Task: estimate the r²SCAN shifted to the HSE06 gap result for ScGaF6 (Fm-3m, cubic).
Answer: optical absorption edge at 10 μm⁻¹ (direct transitions only) 9.43 eV, direct absorption coefficient at 589 nm 0.00 per μm and ideal solar cell efficiency for a 0.5 μm thick absorber with direct absorption only 0.0 %

Task: estimate the HSE06 result for Rb3Sr(PO4)2 (C2/m).
Answer: calculated Eg^dir 1.17 eV

Q: What does r²SCAN give for LiEuGe2 (Pnma)?
A: The per-atom electron population of the occupied Eu(5d) states is 1.7, the occupied Eu 5d band center relative to the Fermi level is -2.79 eV, the per-atom electron population of the occupied Eu(4f) states is 6.8, the occupied Eu 4f band center relative to the Fermi level is -0.34 eV, the per-atom electron population of the occupied Ge(4s) states is 1.3 and the occupied Ge 4s band center relative to the Fermi level is -8.35 eV.

Task: estimate the r²SCAN result for NiIr2Sn4 (R-3m, rhombohedral).
Answer: elastic stiffness C11 185 GPa, elastic stiffness C12 116 GPa, elastic stiffness C13 98.2 GPa, elastic stiffness C33 215 GPa, elastic stiffness C44 73.5 GPa and elastic stiffness C14 8.1 GPa

Task: estimate the GW (G0W0 from r²SCAN) result for FeAl2O4 (I41/amd, tetragonal).
Answer: calculated Eg^dir 3.60 eV, calculated Eg (with SOC) 3.35 eV, quasiparticle renormalization factor Z at the VBM 0.71 and Z factor at the conduction band edge 0.84

Q: What does r²SCAN give for BaY6Si3B6O24F2 (P3m1)?
A: The largest linear electro-optic coefficient is 3.88 pm/V, the max. electro-optic FOM (n³r) is 21.2 pm/V and the maximum electro-optic figure of merit n³r/ε (ε along the field) is 2.17 pm/V.

Task: estimate the r²SCAN result for NbCoP2 (Pnma, orthorhombic).
Answer: principal EFG component Vzz at the Nb site -2.62 ×10²¹ V/m², Nb-site field-gradient asymmetry parameter 0.84, Nb quadrupolar coupling constant CQ (absolute value) 20.3 MHz, maximum niobium nuclear quadrupole resonance (NQR) frequency 3.18 MHz, principal EFG component Vzz at the Co site -1.42 ×10²¹ V/m² and Co-site field-gradient asymmetry parameter 0.16

Q: What does r²SCAN give for BaCu2Se2 (Pnma, orthorhombic)?
A: The energy above the hull (EAH) is 1 meV per atom, the cohesive energy (E_coh) is 4.03 eV atom⁻¹ and the ρ is 6.47 g/cm³.